We ran r2SCAN+rVV10 on MgGeTa2Mo2O12 [Cmmm, orthorhombic] and found that its unit cell volume (Z = 2) is 392.0 Å³ and its volume per atom is 10.89 Å³.
We ran r2SCANh on LaCuOSe [P4/nmm] and found that its unit cell volume is 145.2 Å³, its number of atoms in the cell is 8 and its volume per atom is 18.15 Å³.
When TiNb2N3 [P2/m, monoclinic] is calculated with PET-OMat-S (machine-learned potential), the unit cell volume is 127.2 Å³ and the number of formula units Z is 2.
When ruthenium sesquioxide (Ru2O3) [Immm, orthorhombic] is calculated with vdW-DF3-opt2, the unit cell volume is 111.5 Å³ and the number of formula units Z is 2.